First-principles data

When 2H-NiSrO3 is calculated with r2SCAN+U shifted to the HSE06 gap, the refractive index at long wavelengths is 2.38, the electronic permittivity is 5.68, the refractive index at 589 nm is 2.56, the birefringence at long wavelengths is 0.255, the birefringence at 589 nm is 0.304 and the Abbe number is 9.4.
When Ca3Al2Si3O12 (Ia-3d) is calculated with optB86b-vdW, the longitudinal speed of sound is 9.15 km/s, the transverse speed of sound is 5.35 km/s and the Debye temperature is 807 K. In the lab, it shows a longitudinal speed of sound of 9.29 km/s (grossular garnet, 300 K, isotropic average from elastic moduli), a transverse speed of sound of 5.43 km/s (grossular (garnet)) and a Debye temperature of 824 K (grossular garnet, 300 K).